Simulation summary

- FeCuBr2I2 [#1], +1% (001) biaxial strain: HSE06 lattice constant a 6.371 Å, lattice constant b 6.409 Å, lattice constant c 6.940 Å, density 3.950 g/cm³, mean distance to the nearest neighbour 2.451 Å, shortest distance from Cu to its first shell of neighbours 2.496 Å
- CdK2Rb2P2 [#166]: r2SCAN lattice constant a 5.879 Å, lattice constant c 26.89 Å